CdZnSn2Sb4 (I-4)
functional: r²SCAN with spin–orbit coupling
remark: The undoped crystal's own electrons and holes change the coefficient by 10 μV/K or more up to 10¹⁹ per cm³ at 300 K, up to 10¹⁹ at 600 K and up to 10²⁰ at 900 K, and the second set's often at heavier doping and lower temperature too. Those values, of which some even have their sign reversed, hang on the gap, and on giving electrons and holes the same relaxation time. r2SCAN usually makes a gap too narrow
intrinsic electrical conductivity in the a direction divided by the relaxation time at 300 K: 0.39 ×10¹⁸ per Ω m s
intrinsic electrical conductivity in the a direction divided by the relaxation time at 600 K: 1.5 ×10¹⁸ per Ω m s
intrinsic electrical conductivity in the a direction divided by the relaxation time at 900 K: 3.6 ×10¹⁸ per Ω m s
intrinsic electrical conductivity in the c direction divided by the relaxation time at 300 K: 0.36 ×10¹⁸ per Ω m s
intrinsic electrical conductivity in the c direction divided by the relaxation time at 600 K: 1.4 ×10¹⁸ per Ω m s
intrinsic electrical conductivity in the c direction divided by the relaxation time at 900 K: 3.2 ×10¹⁸ per Ω m s

GaNa$_{5}$Ge$_{2}$ (P2$_{1}$/m)
functional: r²SCAN with spin–orbit coupling
remark: The undoped crystal's own electrons and holes change the coefficient by 10 μV/K or more up to 10¹⁹ per cm³ at 600 K and up to 10²⁰ at 900 K, and the second set's often at heavier doping and lower temperature too. Those values, of which some even have their sign reversed, hang on the gap, and on giving electrons and holes the same relaxation time. r2SCAN usually makes a gap too narrow. HSE06 gives these bands a gap of 0.38 eV
intrinsic σ/τ at 300 K: 0.00070 ×10¹⁸ per Ω m s
intrinsic σ/τ at 600 K: 0.11 ×10¹⁸ per Ω m s
intrinsic σ/τ at 900 K: 0.72 ×10¹⁸ per Ω m s

Ag$_{2}$SiTe$_{2}$Se (Cmc2$_{1}$)
functional: r²SCAN with spin–orbit coupling
remark: The undoped crystal's own electrons and holes change the coefficient by 10 μV/K or more up to 10¹⁸ per cm³ at 600 K and up to 10¹⁹ at 900 K, and the second set's often at heavier doping and lower temperature too. Those values hang on the gap, and on giving electrons and holes the same relaxation time. r2SCAN usually makes a gap too narrow. HSE06 gives these bands a gap of 1.03 eV
intrinsic electrical conductivity in the a direction divided by the relaxation time at 600 K: 0.0079 ×10¹⁸ per Ω m s
intrinsic electrical conductivity in the a direction divided by the relaxation time at 900 K: 0.10 ×10¹⁸ per Ω m s
undoped conductivity σ along lattice vector b divided by scattering time τ at 600 K: 0.0051 ×10¹⁸ per Ω m s
undoped conductivity σ along lattice vector b divided by scattering time τ at 900 K: 0.065 ×10¹⁸ per Ω m s
intrinsic electrical conductivity in the c direction divided by the relaxation time at 600 K: 0.013 ×10¹⁸ per Ω m s
intrinsic electrical conductivity in the c direction divided by the relaxation time at 900 K: 0.15 ×10¹⁸ per Ω m s

PbSe$_{3}$ (P2$_{1}$/m)
functional: HSE06 with spin–orbit coupling
intrinsic σ/τ at 300 K: 0.0019 ×10¹⁸ per Ω m s
intrinsic σ/τ at 600 K: 0.24 ×10¹⁸ per Ω m s
intrinsic σ/τ at 900 K: 1.5 ×10¹⁸ per Ω m s

In$_{4}$AsP$_{3}$ (Amm2)
functional: r²SCAN with spin–orbit coupling
remark: The undoped crystal's own electrons and holes change the coefficient by 10 μV/K or more up to 10¹⁸ per cm³ at 900 K, and the second set's often at heavier doping and lower temperature too. Those values hang on the gap, and on giving electrons and holes the same relaxation time. r2SCAN usually makes a gap too narrow. HSE06 gives these bands a gap of 1.06 eV
intrinsic electrical conductivity in the a direction divided by the relaxation time at 600 K: 0.0023 ×10¹⁸ per Ω m s
intrinsic electrical conductivity in the a direction divided by the relaxation time at 900 K: 0.050 ×10¹⁸ per Ω m s
undoped conductivity σ along lattice vector b divided by scattering time τ at 600 K: 0.0022 ×10¹⁸ per Ω m s
undoped conductivity σ along lattice vector b divided by scattering time τ at 900 K: 0.047 ×10¹⁸ per Ω m s
intrinsic electrical conductivity in the c direction divided by the relaxation time at 600 K: 0.0022 ×10¹⁸ per Ω m s
intrinsic electrical conductivity in the c direction divided by the relaxation time at 900 K: 0.048 ×10¹⁸ per Ω m s

SnZnCu$_{2}$Se$_{3}$S (Cm)
functional: r²SCAN with spin–orbit coupling
remark: The undoped crystal's own electrons and holes change the coefficient by 10 μV/K or more up to 10¹⁹ per cm³ at 300 K, up to 10²⁰ at 600 K and up to 10²⁰ at 900 K, and the second set's often at heavier doping and lower temperature too. Those values, of which some even have their sign reversed, hang on the gap, and on giving electrons and holes the same relaxation time. r2SCAN usually makes a gap too narrow. HSE06 gives these bands a gap of 0.68 eV
σ$_{3}$/τ (undoped, 300 K): 0.30 ×10¹⁸ per Ω m s
σ$_{3}$/τ (undoped, 600 K): 1.2 ×10¹⁸ per Ω m s
σ$_{3}$/τ (undoped, 900 K): 2.6 ×10¹⁸ per Ω m s

Ir2Sb2ScTa (Pmn2_1)
functional: r²SCAN with spin–orbit coupling
remark: The undoped crystal's own electrons and holes change the coefficient by 10 μV/K or more up to 10¹⁹ per cm³ at 900 K, and the second set's often at heavier doping and lower temperature too. Those values hang on the gap, and on giving electrons and holes the same relaxation time. HSE06 gives these bands a gap of 1.12 eV
intrinsic electrical conductivity in the a direction divided by the relaxation time at 600 K: 0.0058 ×10¹⁸ per Ω m s
intrinsic electrical conductivity in the a direction divided by the relaxation time at 900 K: 0.11 ×10¹⁸ per Ω m s
undoped conductivity σ along lattice vector b divided by scattering time τ at 600 K: 0.0013 ×10¹⁸ per Ω m s
undoped conductivity σ along lattice vector b divided by scattering time τ at 900 K: 0.024 ×10¹⁸ per Ω m s
intrinsic electrical conductivity in the c direction divided by the relaxation time at 600 K: 0.0045 ×10¹⁸ per Ω m s
intrinsic electrical conductivity in the c direction divided by the relaxation time at 900 K: 0.086 ×10¹⁸ per Ω m s

PdNiSi (P-62m)
functional: r²SCAN with spin–orbit coupling
remark: The undoped crystal's own electrons and holes change the coefficient by 10 μV/K or more up to 10²¹ per cm³ at 300 K, up to 10²¹ at 600 K and up to 10²¹ at 900 K, and the second set's often at heavier doping and lower temperature too. Those values hang on the overlap, and on giving electrons and holes the same relaxation time
intrinsic σ/τ at 300 K: 280 ×10¹⁸ per Ω m s
intrinsic σ/τ at 600 K: 280 ×10¹⁸ per Ω m s
intrinsic σ/τ at 900 K: 280 ×10¹⁸ per Ω m s

Ga3AsTeSe2 (Cm)
functional: HSE06 with spin–orbit coupling
intrinsic σ/τ at 600 K: 0.00084 ×10¹⁸ per Ω m s
intrinsic σ/τ at 900 K: 0.024 ×10¹⁸ per Ω m s

Bi$_{2}$Ca$_{2}$Sr$_{2}$Se (I4/mmm)
functional: r²SCAN with spin–orbit coupling
remark: The undoped crystal's own electrons and holes change the coefficient by 10 μV/K or more up to 10¹⁸ per cm³ at 900 K, and the second set's often at heavier doping and lower temperature too. Those values hang on the gap, and on giving electrons and holes the same relaxation time. r2SCAN usually makes a gap too narrow. HSE06 gives these bands a gap of 0.48 eV
intrinsic electrical conductivity in the a direction divided by the relaxation time at 300 K: 8.6e-06 ×10¹⁸ per Ω m s
intrinsic electrical conductivity in the a direction divided by the relaxation time at 600 K: 0.0082 ×10¹⁸ per Ω m s
intrinsic electrical conductivity in the a direction divided by the relaxation time at 900 K: 0.11 ×10¹⁸ per Ω m s
intrinsic electrical conductivity in the c direction divided by the relaxation time at 600 K: 0.0094 ×10¹⁸ per Ω m s
intrinsic electrical conductivity in the c direction divided by the relaxation time at 900 K: 0.11 ×10¹⁸ per Ω m s

BiZnBa$_{2}$As (P2$_{1}$/m)
functional: HSE06 with spin–orbit coupling
σ$_{3}$/τ (undoped, 300 K): 1.3e-05 ×10¹⁸ per Ω m s
σ$_{3}$/τ (undoped, 600 K): 0.011 ×10¹⁸ per Ω m s
σ$_{3}$/τ (undoped, 900 K): 0.11 ×10¹⁸ per Ω m s

NiZrGe (Pnma)
functional: HSE06 with spin–orbit coupling
intrinsic electrical conductivity in the a direction divided by the relaxation time at 300 K: 17 ×10¹⁸ per Ω m s
intrinsic electrical conductivity in the a direction divided by the relaxation time at 600 K: 19 ×10¹⁸ per Ω m s
intrinsic electrical conductivity in the a direction divided by the relaxation time at 900 K: 23 ×10¹⁸ per Ω m s
undoped conductivity σ along lattice vector b divided by scattering time τ at 300 K: 43 ×10¹⁸ per Ω m s
undoped conductivity σ along lattice vector b divided by scattering time τ at 600 K: 46 ×10¹⁸ per Ω m s
undoped conductivity σ along lattice vector b divided by scattering time τ at 900 K: 53 ×10¹⁸ per Ω m s